| crystal | symmetry | case | functional | remark | result |
|---|---|---|---|---|---|
| Ce2IrIn8 | P4/mmm | (001) surface, ending in CeIn over 2 In | r2SCAN | - | workfunction 3.29 eV |
| YSiTe3 | P-31m | - | r2SCAN + spin-orbit coupling | The undoped crystal's own electrons and holes change the coefficient by 10 μV/K or more up to 10¹⁸ per cm³ at 900 K, and the second set's often at heavier doping and lower temperature too. Those values hang on the gap, and on giving electrons and holes the same relaxation time. r2SCAN usually makes a gap too narrow. HSE06 gives these bands a gap of 1.21 eV | intrinsic σ/τ along the a axis at 600 K 0.0017 ×10¹⁸ per Ω m s; intrinsic σ/τ along the a axis at 900 K 0.056 ×10¹⁸ per Ω m s; σ_c/τ (undoped, 600 K) 0.00064 ×10¹⁸ per Ω m s; σ_c/τ (undoped, 900 K) 0.021 ×10¹⁸ per Ω m s |
| Ba4Ga2O7 | P21/c | - | r2SCAN | - | mean Ba Bader volume 24.0 Å^3; mean Ga Bader volume 9.1 Å^3; mean O Bader volume 16.2 Å^3 |
| Ba2La2O5 | Pnma | free carriers (electrons) | r2SCAN + spin-orbit coupling | - | maximum power factor divided by relaxation time at 300 K 3.1 ×10¹⁰ W/(m K² s); maximum power factor divided by relaxation time at 600 K 7.4 ×10¹⁰ W/(m K² s); maximum power factor divided by relaxation time at 900 K 12 ×10¹⁰ W/(m K² s) |
| LaCuMgFeO6 | Pc | - | r2SCAN+U | - | energy above the convex hull 128 meV/atom; mass density 5.69 g/cm³ |
| Tl2PtCl6 (111) (Fm-3m) deposited on Ge (111) (Fd-3m) | - | - | r2SCAN+rVV10 | - | W_sep 0.862 J/m2; minimum distance across the interface d_min 2.21 Å; interfacial dipole 0.706 eV |
| KNp(SO4)2 | P-1 | - | r2SCAN | - | Np atomic magnetic moment μ(Np) 3.55 Bohr magnetons |
| Ba4MnPa3O12 | Im-3m | - | r2SCAN | - | Mn atomic magnetic moment μ(Mn) 4.27 Bohr magnetons; Pa atomic magnetic moment μ(Pa) 0.27 Bohr magnetons |